{"compound": "CuAl2O4", "space_group": "P1", "observed": "CuAl2O4 (spinel, Fd-3m): density = 4.625 g/cm³ (X-ray density)", "method": "r2SCAN+U", "energy above hull [meV/atom]": 69, "density [g/cm³]": 4.57}
{"compound": "Ga3B4Sb7", "space_group": "R3m", "method": "r2SCAN meta-GGA", "volume [Å³ per atom]": 22.5}